{"compound": "monoclinic Rb₃KI₈", "space_group": "#8", "method": "GGA-PBEsol", "lowest optical phonon at the zone centre (negative if imaginary) [cm⁻¹]": 15.48}
{"compound": "monoclinic Cu₂SiS₃", "system": "shear strain of +3.6% between the [010] and [100] directions", "method": "GGA-PBEsol", "lowest optical phonon at the zone centre (negative if imaginary) [cm⁻¹]": 68.64}